DFT results

Calculations on BaPtO₃ (barium platinate) (P6₃mc) with r²SCAN yield a NLO coefficient d_powder of 2.40 pm/V, a maximum second-order NLO coefficient d for co-polarized fundamental and SH waves of 3.53 pm/V and a Miller's delta of 0.048 pm/V.
Calculations on Mg₂ZnO₃ (Cc) with evGW0@r2SCAN yield a computed minimum direct band gap of 5.068 eV.
Calculations on Nb₂WGe₂ (P4/mbm) with PBEsol yield a compression modulus of 210 GPa.
With r2SCAN with HSE06 band edges, we obtain for a Nb₃Sn/diamond(110) stack (remark: this method failed its lab check) an electron injection barrier of 4.30 eV and a hole injection barrier of 1.00 eV.